Simulation summary

BiAlO3 (Pcca) by r2SCAN -> electrons per atom (filled shells, O 2p) 5.1, band centre from the valence band top (filled shells, O 2p) -2.82 eV
Ba3SrO4(130) surface (Cmmm), outermost layer a half-occupied layer of BaSr, subsurface O by r2SCAN -> outer atoms move out from slab middle (Sr) -0.17 Å, outer atoms move out from slab middle (Ba) -0.20 Å